DFT results

With HSE06, we obtain for a Ru dopant on a Ge site (Ru_Ge) in a-GeO (atomic ratio Ge:O = 33.3:66.7) (remark: this method failed its lab check; a learned potential made the glass; often metastable) a standard deviation of the (-1/-2) charge transition level above the VBM across sites of 0.23 eV.
With HSE06, we obtain for a Nb dopant on a Hf site (Nb_Hf) in a-AlHfO (atomic ratio Al:Hf:O = 25:12.5:62.5) (remark: this method failed its lab check; a learned potential made the glass) a standard deviation of the (+1/0) charge transition level above the VBM across sites of 0.33 eV and a standard deviation of the (0/-1) charge transition level above the VBM across sites of 0.27 eV.
Calculations on an As dopant on a Ga site (As_Ga) in a-InGaZnO (atomic ratio In:Ga:Zn:O = 14.3:14.3:14.3:57.1) with HSE06 (remark: this method failed its lab check; a learned potential made the glass) yield a standard deviation of the (+1/0) charge transition level above the VBM across sites of 0.34 eV and a standard deviation of the (+2/0) charge transition level above the VBM across sites of 0.30 eV.
With HSE06, we obtain for C on Hf's site in amorphous HfO2 (remark: this method failed its lab check; a learned potential made the glass) a standard deviation of the (0/-1) charge transition level above the VBM across sites of 0.34 eV, a standard deviation of the (-1/-2) charge transition level above the VBM across sites of 0.48 eV and a standard deviation of the (0/-2) charge transition level above the VBM across sites of 0.20 eV.